First-principles data

Within r2SCAN + SOC, conduction electrons in cubic CuCo4GaS8 (F-43m, no. 216) (remark: The undoped crystal's own electrons and holes change the coefficient by 10 μV/K or more up to 10¹⁸ per cm³ at 600 K and up to 10¹⁹ at 900 K, and the second set's often at heavier doping and lower temperature too. Those values hang on the gap, and on giving electrons and holes the same relaxation time. r2SCAN usually makes a gap too narrow. HSE06 gives these bands a gap of 1.56 eV) is found to have a maximum S²σ/τ at 300 K of 35 ×10¹⁰ W/(m K² s), a maximum S²σ/τ at 600 K of 82 ×10¹⁰ W/(m K² s) and a maximum S²σ/τ at 900 K of 110 ×10¹⁰ W/(m K² s). Conduction electrons in orthorhombic Ca2Ge was studied in HSE06 + SOC, where its peak τ-scaled power factor σS²/τ at 300 K under the constraint abs(S) ≥ 100 μV K⁻¹ equals 4.4 ×10¹⁰ W/(m K² s). Within HSE06 + SOC, conduction electrons in monoclinic Sr3La4O9 (Cc, no. 9) is found to have a maximum S²σ/τ at 300 K of 5.3 ×10¹⁰ W/(m K² s), a maximum S²σ/τ at 600 K of 12 ×10¹⁰ W/(m K² s) and a maximum S²σ/τ at 900 K of 16 ×10¹⁰ W/(m K² s). P-type conduction in orthorhombic NaCdAs (Pnma, no. 62) was studied in HSE06 + SOC, where its maximum S²σ/τ at 300 K equals 5.1 ×10¹⁰ W/(m K² s), its maximum S²σ/τ at 600 K equals 18 ×10¹⁰ W/(m K² s) and its maximum S²σ/τ at 900 K equals 34 ×10¹⁰ W/(m K² s). P-type conduction in tetragonal Cu3PS4 (I-42m, no. 121) was studied in HSE06 + SOC, where its maximum S²σ/τ at 300 K equals 40 ×10¹⁰ W/(m K² s), its maximum S²σ/τ at 600 K equals 88 ×10¹⁰ W/(m K² s) and its maximum S²σ/τ at 900 K equals 110 ×10¹⁰ W/(m K² s). Within HSE06 + SOC, p-type conduction in trigonal Li3LaBi2 (P-3m1, no. 164) is found to have a maximum S²σ/τ at 300 K of 2.9 ×10¹⁰ W/(m K² s), a maximum S²σ/τ at 600 K of 12 ×10¹⁰ W/(m K² s) and a maximum S²σ/τ at 900 K of 28 ×10¹⁰ W/(m K² s). Within r2SCAN + SOC, conduction electrons in monoclinic BaIn2O4 (P21/c, no. 14) is found to have a maximum S²σ/τ at 300 K of 2.2 ×10¹⁰ W/(m K² s), a maximum S²σ/τ at 600 K of 6.1 ×10¹⁰ W/(m K² s) and a maximum S²σ/τ at 900 K of 11 ×10¹⁰ W/(m K² s). Conduction electrons in triclinic AgP15 (P-1, no. 2) was studied in r2SCAN + SOC (remark: The undoped crystal's own electrons and holes change the coefficient by 10 μV/K or more up to 10¹⁸ per cm³ at 900 K, and the second set's often at heavier doping and lower temperature too. Those values hang on the gap, and on giving electrons and holes the same relaxation time. r2SCAN usually makes a gap too narrow. HSE06 gives these bands a gap of 1.64 eV), where its maximum S²σ/τ at 300 K equals 8.4 ×10¹⁰ W/(m K² s), its maximum S²σ/τ at 600 K equals 19 ×10¹⁰ W/(m K² s) and its maximum S²σ/τ at 900 K equals 26 ×10¹⁰ W/(m K² s). Within r2SCAN + SOC, conduction electrons in tetragonal ordered Mg0.5Zn0.5S (P-4m2, no. 115) is found to have a maximum S²σ/τ at 300 K of 2.0 ×10¹⁰ W/(m K² s), a maximum S²σ/τ at 600 K of 5.4 ×10¹⁰ W/(m K² s) and a maximum S²σ/τ at 900 K of 9.8 ×10¹⁰ W/(m K² s). P-type conduction in tetragonal Be2SnSiAs4 (I-4, no. 82) was studied in HSE06 + SOC, where its maximum S²σ/τ at 300 K equals 6.6 ×10¹⁰ W/(m K² s), its maximum S²σ/τ at 600 K equals 26 ×10¹⁰ W/(m K² s) and its maximum S²σ/τ at 900 K equals 54 ×10¹⁰ W/(m K² s). Conduction electrons in orthorhombic InI (Cmcm, no. 63) was studied in HSE06 + SOC, where its peak τ-scaled power factor σS²/τ at 300 K under the constraint abs(S) ≥ 100 μV K⁻¹ equals 4.2 ×10¹⁰ W/(m K² s), its peak τ-scaled power factor σS²/τ at 600 K under the constraint abs(S) ≥ 100 μV K⁻¹ equals 13 ×10¹⁰ W/(m K² s) and its peak τ-scaled power factor σS²/τ at 900 K under the constraint abs(S) ≥ 100 μV K⁻¹ equals 67 ×10¹⁰ W/(m K² s). Conduction electrons in monoclinic LuNbO4 (P2/c, no. 13) was studied in HSE06 + SOC, where its maximum S²σ/τ at 300 K equals 12 ×10¹⁰ W/(m K² s), its maximum S²σ/τ at 600 K equals 21 ×10¹⁰ W/(m K² s) and its maximum S²σ/τ at 900 K equals 25 ×10¹⁰ W/(m K² s). Within r2SCAN + SOC, holes in PtS (P42/mmc) (remark: The undoped crystal's own electrons and holes change the coefficient by 10 μV/K or more up to 10¹⁸ per cm³ at 600 K and up to 10¹⁹ at 900 K, and the second set's often at heavier doping and lower temperature too. Those values, of which some even have their sign reversed, hang on the gap, and on giving electrons and holes the same relaxation time. r2SCAN usually makes a gap too narrow. HSE06 gives these bands a gap of 1.48 eV) is found to have a peak τ-scaled power factor σS²/τ at 300 K under the constraint abs(S) ≥ 100 μV K⁻¹ of 16 ×10¹⁰ W/(m K² s). Within r2SCAN + SOC, conduction electrons in monoclinic RhAs2 (P21/c, no. 14) (remark: The undoped crystal's own electrons and holes change the coefficient by 10 μV/K or more up to 10¹⁹ per cm³ at 600 K and up to 10²⁰ at 900 K, and the second set's often at heavier doping and lower temperature too. Those values, of which some even have their sign reversed, hang on the gap, and on giving electrons and holes the same relaxation time. r2SCAN usually makes a gap too narrow. HSE06 gives these bands a gap of 0.68 eV) is found to have a maximum S²σ/τ at 300 K of 41 ×10¹⁰ W/(m K² s), a maximum S²σ/τ at 600 K of 87 ×10¹⁰ W/(m K² s) and a maximum S²σ/τ at 900 K of 110 ×10¹⁰ W/(m K² s). Within r2SCAN + SOC, conduction electrons in NaCl-type TbN (remark: The undoped crystal's own electrons and holes change the coefficient by 10 μV/K or more up to 10¹⁹ per cm³ at 600 K and up to 10¹⁹ at 900 K, and the second set's often at heavier doping and lower temperature too. Those values hang on the gap, and on giving electrons and holes the same relaxation time. r2SCAN usually makes a gap too narrow. In the DFT code and without spin-orbit coupling, HSE06 gives these bands a gap of 0.79 eV) is found to have a maximum S²σ/τ at 300 K of 8.6 ×10¹⁰ W/(m K² s), a maximum S²σ/τ at 600 K of 23 ×10¹⁰ W/(m K² s) and a maximum S²σ/τ at 900 K of 41 ×10¹⁰ W/(m K² s). Conduction electrons in trigonal Ag2InGaO4 (P-3m1, no. 164) was studied in HSE06 + SOC, where its maximum S²σ/τ at 300 K equals 2.5 ×10¹⁰ W/(m K² s), its maximum S²σ/τ at 600 K equals 6.9 ×10¹⁰ W/(m K² s) and its maximum S²σ/τ at 900 K equals 13 ×10¹⁰ W/(m K² s). Within HSE06 + SOC, electrons in CsZn2(BO3)Cl2 (R32) is found to have a maximum S²σ/τ at 300 K of 2.9 ×10¹⁰ W/(m K² s), a maximum S²σ/τ at 600 K of 7.9 ×10¹⁰ W/(m K² s) and a maximum S²σ/τ at 900 K of 14 ×10¹⁰ W/(m K² s). Within HSE06 + SOC, conduction electrons in monoclinic Hf3SnO8 (P2, no. 3) is found to have a maximum S²σ/τ at 300 K of 4.5 ×10¹⁰ W/(m K² s), a maximum S²σ/τ at 600 K of 14 ×10¹⁰ W/(m K² s) and a maximum S²σ/τ at 900 K of 25 ×10¹⁰ W/(m K² s). Conduction electrons in beta-quartz SiO2 was studied in HSE06 + SOC, where its maximum S²σ/τ at 300 K equals 3.0 ×10¹⁰ W/(m K² s), its maximum S²σ/τ at 600 K equals 8.5 ×10¹⁰ W/(m K² s) and its maximum S²σ/τ at 900 K equals 15 ×10¹⁰ W/(m K² s). Within r2SCAN + SOC, conduction electrons in tetragonal Ag2BeSiTe4 (I-4, no. 82) is found to have a maximum S²σ/τ at 300 K of 5.2 ×10¹⁰ W/(m K² s), a maximum S²σ/τ at 600 K of 16 ×10¹⁰ W/(m K² s) and a maximum S²σ/τ at 900 K of 27 ×10¹⁰ W/(m K² s). Within r2SCAN + SOC, p-type conduction in triclinic Ge7Si25 (P1, no. 1) (remark: The undoped crystal's own electrons and holes change the coefficient by 10 μV/K or more up to 10¹⁸ per cm³ at 600 K and up to 10¹⁹ at 900 K, and the second set's often at heavier doping and lower temperature too. Those values hang on the gap, and on giving electrons and holes the same relaxation time. r2SCAN usually makes a gap too narrow. HSE06 gives these bands a gap of 1.03 eV) is found to have a maximum S²σ/τ at 300 K of 9.8 ×10¹⁰ W/(m K² s), a maximum S²σ/τ at 600 K of 31 ×10¹⁰ W/(m K² s) and a maximum S²σ/τ at 900 K of 55 ×10¹⁰ W/(m K² s). P-type conduction in monoclinic ZnMo2O7 (P21, no. 4) was studied in HSE06 + SOC, where its maximum S²σ/τ at 300 K equals 13 ×10¹⁰ W/(m K² s), its maximum S²σ/τ at 600 K equals 21 ×10¹⁰ W/(m K² s) and its maximum S²σ/τ at 900 K equals 21 ×10¹⁰ W/(m K² s). Holes in ZnBeS2 (P-4m2) was studied in HSE06 + SOC, where its maximum S²σ/τ at 300 K equals 9.7 ×10¹⁰ W/(m K² s), its maximum S²σ/τ at 600 K equals 34 ×10¹⁰ W/(m K² s) and its maximum S²σ/τ at 900 K equals 69 ×10¹⁰ W/(m K² s). Conduction electrons in monoclinic Ba3P3N7 (P2/c, no. 13) was studied in r2SCAN + SOC, where its maximum S²σ/τ at 300 K equals 9.2 ×10¹⁰ W/(m K² s), its maximum S²σ/τ at 600 K equals 16 ×10¹⁰ W/(m K² s) and its maximum S²σ/τ at 900 K equals 19 ×10¹⁰ W/(m K² s). Electrons in orthorhombic PdS2 (Pbca) was studied in r2SCAN + SOC (remark: The undoped crystal's own electrons and holes change the coefficient by 10 μV/K or more up to 10¹⁹ per cm³ at 300 K, up to 10²⁰ at 600 K and up to 10²⁰ at 900 K, and the second set's often at heavier doping and lower temperature too. Those values hang on the gap, and on giving electrons and holes the same relaxation time. r2SCAN usually makes a gap too narrow. HSE06 gives these bands a gap of 0.86 eV), where its peak τ-scaled power factor σS²/τ at 300 K under the constraint abs(S) ≥ 100 μV K⁻¹ equals 15 ×10¹⁰ W/(m K² s). Holes in 2H-MoS2 (P63/mmc) was studied in HSE06 + SOC, where its peak τ-scaled power factor σS²/τ at 900 K under the constraint abs(S) ≥ 100 μV K⁻¹ equals 19 ×10¹⁰ W/(m K² s). P-type conduction in trigonal Ca3Cu2Zn2As4 (P-3m1, no. 164) was studied in HSE06 + SOC, where its peak τ-scaled power factor σS²/τ at 300 K under the constraint abs(S) ≥ 100 μV K⁻¹ equals 3.9 ×10¹⁰ W/(m K² s). Electrons in BaCu2SnSe4 (Ama2) was studied in r2SCAN + SOC (remark: The undoped crystal's own electrons and holes change the coefficient by 10 μV/K or more up to 10¹⁸ per cm³ at 900 K, and the second set's often at heavier doping and lower temperature too. Those values hang on the gap, and on giving electrons and holes the same relaxation time. r2SCAN usually makes a gap too narrow), where its peak τ-scaled power factor σS²/τ at 300 K under the constraint abs(S) ≥ 100 μV K⁻¹ equals 2.6 ×10¹⁰ W/(m K² s). P-type conduction in rhombohedral NaYS2 (R-3m, no. 166) was studied in r2SCAN + SOC, where its peak τ-scaled power factor σS²/τ at 300 K under the constraint abs(S) ≥ 100 μV K⁻¹ equals 16 ×10¹⁰ W/(m K² s). Within r2SCAN + SOC, p-type conduction in monoclinic Cu2ZnSnTeSe3 (Cm, no. 8) (remark: The undoped crystal's own electrons and holes change the coefficient by 10 μV/K or more up to 10¹⁹ per cm³ at 300 K, up to 10²⁰ at 600 K and up to 10²⁰ at 900 K, and the second set's often at heavier doping and lower temperature too. Those values, of which some even have their sign reversed, hang on the overlap, and on giving electrons and holes the same relaxation time. r2SCAN can close a real gap. HSE06 gives these bands a gap of 0.48 eV) is found to have a maximum S²σ/τ at 300 K of 10 ×10¹⁰ W/(m K² s), a maximum S²σ/τ at 600 K of 35 ×10¹⁰ W/(m K² s) and a maximum S²σ/τ at 900 K of 60 ×10¹⁰ W/(m K² s). Within r2SCAN + SOC, holes in BaGe2P2 (P42mc) (remark: The undoped crystal's own electrons and holes change the coefficient by 10 μV/K or more up to 10¹⁸ per cm³ at 900 K, and the second set's often at heavier doping and lower temperature too. Those values hang on the gap, and on giving electrons and holes the same relaxation time. r2SCAN usually makes a gap too narrow. HSE06 gives these bands a gap of 1.25 eV) is found to have a peak τ-scaled power factor σS²/τ at 300 K under the constraint abs(S) ≥ 100 μV K⁻¹ of 2.3 ×10¹⁰ W/(m K² s), a peak τ-scaled power factor σS²/τ at 600 K under the constraint abs(S) ≥ 100 μV K⁻¹ of 6.5 ×10¹⁰ W/(m K² s) and a peak τ-scaled power factor σS²/τ at 900 K under the constraint abs(S) ≥ 100 μV K⁻¹ of 16 ×10¹⁰ W/(m K² s). Conduction electrons in rhombohedral NaTi2(PO4)3 (R-3c, no. 167) was studied in HSE06 + SOC (remark: The electrons are so heavy that they may hop rather than move in bands, which the calculation assumes), where its maximum S²σ/τ at 300 K equals 4.2 ×10¹⁰ W/(m K² s), its maximum S²σ/τ at 600 K equals 6.2 ×10¹⁰ W/(m K² s) and its maximum S²σ/τ at 900 K equals 7.0 ×10¹⁰ W/(m K² s).